At the PET-MAD-S 1.6 (machine-learned potential) level, C15 ZrNi2 shows a unit-cell volume (24 atoms) of 332.0 Å³.
At the r²SCAN level, NaCu3CrS4 (space group P-43m) shows a cell volume V of 174.3 Å³, a number of atoms in the cell of 9 and a volume per atom of 19.37 Å³.
According to PBE+D3(BJ), CuSn2ZnO4 (space group P4mm, #99) has a unit-cell volume of 115.7 Å³ and a number of atoms in the cell of 8.
At the r²SCAN level, ordered MnGe0.25Si0.75 (space group Pm, #6) shows a unit cell volume of 109.8 Å³, a number of atoms in the cell of 8 and a volume per atom of 13.73 Å³.